formula & space group & system & functional & result \\
\hline
Y2Hf2O5S2 & I4/mmm & electrons & r²SCAN+SOC & maximum PF/τ at 300 K with a Seebeck coefficient of at least 100 μV/K in magnitude 5.0 ×10¹⁰ W/(m K² s); maximum PF/τ at 600 K with a Seebeck coefficient of at least 100 μV/K in magnitude 13 ×10¹⁰ W/(m K² s) \\
RhPt3Al & Cmcm & - & r²SCAN & ε″ (interband, 0.5 eV) 87; ε″ (interband, 0.75 eV) 69; ε″ (interband, 1 eV) 56; ε″ (interband, 1.25 eV) 49; ε″ (interband, 1.5 eV) 41; ε″ (interband, 2 eV) 30 \\
tetragonal Ge2 Sc4 Sn1 & I-42d, No. 122 & - & HSE06 & calculated band gap in the presence of spin-orbit coupling 0.00 eV \\
monoclinic Ga4 N2 P1 Sb1 & Pm, No. 6 & - & r²SCAN & mean distance between the Ga site and its first-shell neighbors 2.022 Å \\
tetragonal Cr1 Cu2 S4(001) surface & P-42m, No. 111 & top layer 2 S, then Cu$_2$Cr & r²SCAN+rVV10 & calculated band gap at the surface 0.38 eV \\
LaY2Cu2Al7 & R-3m & (10-11) surface, ending in Y over Al & r²SCAN & work function Φ 3.26 eV \\
rhombohedral C1 F3 Sc3 & R-3, No. 148 & - & r²SCAN+rVV10 & ΔH$_f$ -2.73 eV/atom \\
ZrAlSb2 & Amm2 & - & r²SCAN & ΔH$_f$ -0.49 eV/atom \\